DFT (r2SCAN) gives Ti8LiC7O2 (space group No. 164) (spin-orbit: if heavy) a ρph(300 K) along the best-conducting direction (r2SCAN, SOC-corrected where applicable) of 32.28 micro-ohm cm, a ratio of worst-direction to best-direction resistivity in r2SCAN, after any SOC correction of 22.73, an electrical resistivity due to phonon scattering at 77 K in the Ziman approximation, using r2SCAN with any correction for spin-orbit interaction of 2.15 micro-ohm cm, a phonon-limited temperature coefficient of resistivity α (300 K) of 0.530 % per K, an electron Drude lifetime τD at T = 300 K from r2SCAN, with spin–orbit correction if any of 12.7 fs and a plasma frequency (r2SCAN, with any SOC correction) of 2.86 eV.

DFT (r2SCAN) predicts that EuGe2-type CaSi2 (space group P-3m1) has a ρph(300 K) along the best-conducting direction (r2SCAN, SOC-corrected where applicable) of 20.43 micro-ohm cm.

DFT (r2SCAN) predicts that ordered YGa0.5Al2.5 (space group No. 63) (spin-orbit: if heavy) has a ρph(300 K) along the best-conducting direction (r2SCAN, SOC-corrected where applicable) of 11.09 micro-ohm cm, a ratio of worst-direction to best-direction resistivity in r2SCAN, after any SOC correction of 1.53, a phonon-limited electrical resistivity at 77 K from the Ziman formula of 1.75 micro-ohm cm, a temperature coefficient of the phonon-limited resistivity at 300 K (r2SCAN, with any spin-orbit correction) of 0.381 % per K, an electron Drude lifetime τD at T = 300 K from r2SCAN, with spin–orbit correction if any of 17.0 fs and a plasma frequency (r2SCAN, with any SOC correction) of 4.48 eV.